Calculated properties

| Compound | Space group | System | Method | Result |
|---|---|---|---|---|
| ScAg2YSe4 | P2/m | - | r²SCAN | energy above the ground-state hull 49 meV atom⁻¹; E_coh per atom 4.31 eV per atom; ρ 5.97 g cm⁻³ |
| CdLiKO2 | C2/m | - | r²SCAN | closest Li–O contact distance 1.97 Å; closest Cd–O contact distance 2.16 Å; closest K–O contact distance 2.64 Å |
| IrScBaO6 | P312 | - | LDA | N(E) within ~0.2 eV of E_F 0.756 states/eV per atom; spin polarization P close to the Fermi level 40.45 %; highest spin magnetic moment among all atomic sites 0.806 μ_B |
| Cd5TeS4 | I-4m2 | interstitial Te, in the growth that favours it most | r2SCAN+rVV10 with HSE06 band edges | energy of formation for net charge +2 with the electron chemical potential at the VBM 1.13 eV |